Compound, Space group, Method, Remark, Result
lead metavanadate, "C2/m, no. 12", rev-vdW-DF2, -, volume of the conventional unit cell (Z = 4) 512.3 Å³
Ga4SnSb2Se, I-42m, LDA, -, cell volume 428.4 Å³; number of atoms in the cell 16
silicon, -, rVV10, -, volume of the unit cell (8 atoms) 165.0 Å³
KBiSn2O6, P4/mmm, PBEsol, -, cell volume 132.4 Å³; number of atoms in the cell 10
Pd7InP2Te2, I4/mmm, r2SCAN, -, unit cell volume (Z = 2) 444.7 Å³; volume per atom 18.53 Å³
scheelite-type lithium yttrium molybdate, "I-4, no. 82", r2SCAN+U, -, volume of the unit cell (Z = 2) 291.6 Å³
CaFeSi, P4/nmm, r2SCAN, -, volume of the conventional unit cell 115.3 Å³; number of formula units Z 2; volume per atom 19.21 Å³
B2NAs, "P-6m2, no. 187", GFN1-xTB (tight binding), doubtful: it relaxed to a cell whose proportions differ from the given one's by over 8%, volume of the unit cell (4 atoms) 49.25 Å³; volume per atom 12.31 Å³
Cd4Hg2SeS5, "P3m1, no. 156", Stillinger-Weber (force field), -, cell volume 304.7 Å³; number of formula units Z 1
Zr4Ti4CuAg3, "Cm, no. 8", PET-OMat-S (machine-learned potential), -, conventional cell volume 455.0 Å³; number of atoms in the cell 24; volume per atom 18.96 Å³
zircon-type LuPO4, I41/amd, PET-MAD-S 1.6+D3(BJ) (machine-learned potential), -, cell volume V (Z = 4) 271.4 Å³; volume per atom 11.31 Å³
silicon arsenide, "R-3m, no. 166", LDA, -, cell volume V (hexagonal axes) 259.4 Å³; number of formula units Z 6
Ta2Nb2CN3, "I4/mmm, no. 139", r2SCAN, -, volume of the unit cell 173.4 Å³; number of formula units Z 2
germanium(II) oxide, "P2_12_12_1, no. 19", r2SCANh, -, cell volume V (16 atoms) 245.3 Å³
CaCd2ZnSe4, "R3m, no. 160", LDA, -, cell volume (hexagonal axes) 656.5 Å³; number of formula units Z 3
L10 NiFe, -, PBEsol, -, unit cell volume (2 atoms) 21.52 Å³
vanadium diarsenide, "I4/mcm, no. 140", r2SCAN, -, volume of the unit cell 195.2 Å³; number of atoms in the cell 12
LaLuSc2O6, "P-3m1, no. 164", PBE, -, unit-cell volume 143.7 Å³; number of formula units Z 1
Sm2RuIr3, "P6_3/mmc, no. 194", r2SCAN, -, volume of the conventional unit cell (12 atoms) 218.6 Å³
K2Na2MgZn3P4, "Fmm2, no. 42", AM05, -, volume of the unit cell 1031 Å³; number of formula units Z 4
tellurium-I, -, r2SCAN+rVV10, -, volume of the unit cell (3 atoms) 102.9 Å³
HfTi2SiC4, "P3m1, no. 156", r2SCAN+D3(BJ)-ATM, -, unit cell volume 103.4 Å³; number of formula units Z 1
Ag3GaI4, "Pmna, no. 53", r2SCAN+rVV10, -, cell volume V (Z = 2) 544.6 Å³
TaVPd2, "P4mm, no. 99", r2SCAN, -, volume of the conventional unit cell (4 atoms) 61.10 Å³; volume per atom 15.28 Å³
LiLaGe2, "Pnma, no. 62", MACE-MPA-0 (machine-learned potential), -, unit cell volume (Z = 4) 349.2 Å³
indium(III) arsenide, -, LDA, -, unit cell volume 218.8 Å³; number of atoms in the cell 8
HfW2VO8, "C222, no. 21", r2SCAN, "doubtful: a missing or small moment may come from starting with too little spin, or none", unit-cell volume 272.5 Å³; number of formula units Z 2; volume per atom 11.35 Å³
FeNi5W2, "I4/mmm, no. 139", MACE-MPA-0 (machine-learned potential), -, cell volume V 191.0 Å³; number of formula units Z 2
K2Rb2SeSO6, "P3m1, no. 156", PBEsol, -, unit cell volume 236.0 Å³; number of formula units Z 1
Nb3VO8, Immm, PBEsol, doubtful, cell volume V (24 atoms) 269.8 Å³
In2AlI7, "P1, no. 1", r2SCAN+rVV10, -, unit cell volume 433.7 Å³; number of formula units Z 1
BiTh2TaO8, I-42m, r2SCAN, -, unit cell volume (Z = 2) 343.2 Å³; volume per atom 14.30 Å³